formula	functional	shortest interatomic distance across the interface [Å]	interface dipole Δ [eV]
tetragonal Sn (110) grown on orthorhombic BaCu2Se2 (001)	r2SCAN+rVV10	2.58	-0.71
fcc Pt (111) grown on rhombohedral GaF3 (0001)	r2SCAN+rVV10	2.16	-1.77